First-principles data

When Hf2Sn (I4/mmm, #139) is calculated with HSE06 hybrid DFT, the volume of the unit cell (6 atoms) is 130.6 Å³.
We ran PET-OMat-S (machine-learned potential) on Mn2TiS4 (C2/m, #12) and found that its volume of the unit cell (Z = 2) is 226.8 Å³ and its volume per atom is 16.20 Å³.
We ran r2SCAN meta-GGA on pyrite-type RuS2 and found that its volume of the unit cell is 178.6 Å³, its number of atoms in the cell is 12 and its volume per atom is 14.89 Å³.
We ran PET-MAD-S 1.6 (machine-learned potential) on Fr8ZrTiTe8 (Amm2) and found that its volume of the unit cell is 1887 Å³, its number of atoms in the cell is 36 and its volume per atom is 52.41 Å³.